Simulation summary

Calculations on monoclinic SmTi<sub>4</sub>N<sub>6</sub> in C2/m, no. 12 (double counting: following, bands: r2scan, kelvin: 600, wavelength: 633) with r²SCAN+DMFT at 600 K with a U on the anions (remark: 4f levels left out) yield a paramagnet's gap in DMFT's optics of 0.0 eV, a reflectance at 633 nm by DMFT of 23 %, an absorption coefficient at 633 nm by DMFT of 6.6 per μm, a weight of the conductivity under 0.5 eV by DMFT, as a share of the bands' of 93 %, a solar absorptance of a metal's flat surface by DMFT of 70 % and a daylight transmittance of a metal's 10 nm film by DMFT of 60.6 %.